DFT results

zinc-blende InP (space group F-43m), Cd_In-Cd_In associate by HSE06 → net spin moment (charge -1) 1 μB, net spin moment (charge -2) 0 μB
alpha-quartz SiO2 (space group P3221), B on Si's site next to C on Si's site by HSE06 → net spin moment (charge 0) 1 μB, net spin moment (charge -1) 0 μB